DFT results

WC run on Cd5STe2Se2 (No. 1) (remark: doubtful: it includes the strain energy of another functional's geometry) finished: excess enthalpy over a mechanical mixture of I-4 Cd5STe4 and I-4 Cd5SSe4 = 5.243 meV per atom